Simulation summary

- Ni₉PtFe₂ (P4/mmm, #123): EAM (force field) unit cell volume 133.9 Å³, number of atoms in the cell 12, volume per atom 11.16 Å³
- GaAlAsN (Pmm2, #25): GGA-PBE unit cell volume 67.46 Å³, number of atoms in the cell 4
- Ga₂NP (R3m, #160): GGA-PBE unit cell volume (hexagonal axes, 12 atoms) 194.0 Å³
- MoSr₂O₅ (C2/m, #12): GGA-PBE unit cell volume 580.8 Å³, number of atoms in the cell 32
- In₃ZnAu₂ (Pn-3m, #224): optPBE-vdW unit cell volume 288.5 Å³, number of formula units Z 2
- sodium ferrite (NaFeO₂) (Pmmn, #59): r²SCAN+U+rVV10 unit cell volume 83.68 Å³, number of formula units Z 2, volume per atom 10.46 Å³
- TiCu₄Te₄ (I-42m, #121): GGA-PBEsol unit cell volume (Z = 2) 412.6 Å³, volume per atom 22.92 Å³
- Ni4Ag5Sn3 (P3m1): GGA-PBEsol unit cell volume (12 atoms) 187.1 Å³, volume per atom 15.59 Å³
- NiCo₂RuSi₈ (Pmmm, #47): GGA-PBEsol unit cell volume (12 atoms) 157.8 Å³
- Ga2AlP2Sb (P3m1): r²SCAN unit cell volume (6 atoms) 138.9 Å³
- Al₃Bi₂Na₂F₁₇ (C2/m, #12): r²SCAN unit cell volume (Z = 2) 602.4 Å³
- TiCoPt2 (P4/mmm): r²SCAN unit cell volume 56.12 Å³, number of atoms in the cell 4
- Cu2ZnGeSe4 (I-4): vdW-DF2 unit cell volume 400.2 Å³, number of atoms in the cell 16, volume per atom 25.01 Å³
- Sc₃Te₄ (I4/mmm, #139): r²SCAN unit cell volume (14 atoms) 397.9 Å³, volume per atom 28.42 Å³
- Ni₃La₃P₇ (Amm2, #38): GGA-PBE unit cell volume 449.0 Å³, number of formula units Z 2, volume per atom 17.27 Å³
- ZnCuMg₄ (I422, #97): GGA-PBEsol unit cell volume (Z = 2) 220.9 Å³
- Li₂NaO₉ (Imm2, #44): MACE-MPA-0 (machine-learned potential) (remark: doubtful: it relaxed to a cell whose proportions differ from the given one's by over 8%) unit cell volume 280.2 Å³, number of formula units Z 2, volume per atom 11.68 Å³
- Pt3IrGeSi3 (Pm): GGA-PBE unit cell volume 123.7 Å³, number of formula units Z 1
- C₁₂H₁₀Mn₂N₄O₁₀ (P2₁/c, #14): r²SCAN+rVV10 unit cell volume (76 atoms) 759.2 Å³, volume per atom 9.990 Å³
- Ca3BN3 (P4/mmm): GGA-PBE unit cell volume (Z = 1) 103.8 Å³
- Ga₂LiSc₂ (P4/mbm, #127): HISS unit cell volume 192.8 Å³, number of atoms in the cell 10
- In₄PbBaO₈ (P2/m, #10): r²SCAN unit cell volume (14 atoms) 232.8 Å³
- Cd2HgZnTe4 (Amm2): Stillinger-Weber (force field) unit cell volume (16 atoms) 518.8 Å³, volume per atom 32.42 Å³
- Al₉Ba₅ (R-3m, #166): r²SCAN unit cell volume (hexagonal axes, Z = 3) 1174 Å³
- FeY₁₆Se₁₅S₁₆ (P1, #1): r²SCAN unit cell volume (48 atoms) 1153 Å³
- Ga₄AlAs₅ (I-4, #82): GGA-PBEsol unit cell volume 454.7 Å³, number of formula units Z 2
- antiperovskite Co3MgC (Pm-3m): OFR2 unit cell volume 52.22 Å³, number of atoms in the cell 5
- GaOsSr₂ (R3m, #160): vdW-DF-cx unit cell volume (hexagonal axes) 375.7 Å³, number of atoms in the cell 12
- TiHf₂S₄Se₂ (P-3m1, #164): rev-vdW-DF2 unit cell volume 197.1 Å³, number of atoms in the cell 9
- Ni₈PtFe₃ (Pmmm, #47): SevenNet-l3i5 (machine-learned potential) unit cell volume 138.1 Å³, number of atoms in the cell 12
- PtMnAs (F-43m, #216): r²SCAN unit cell volume (12 atoms) 214.9 Å³, volume per atom 17.91 Å³
- InCuCd₂Se₄ (Cm, #8): r²SCAN unit cell volume (16 atoms) 426.8 Å³